PdRhMo2 [P4/mmm] | r2SCAN | nearest neighbours (Mo–Mo): 2.71 Å | nearest neighbours (Pd–Pd): 2.71 Å | nearest neighbours (Rh–Rh): 2.71 Å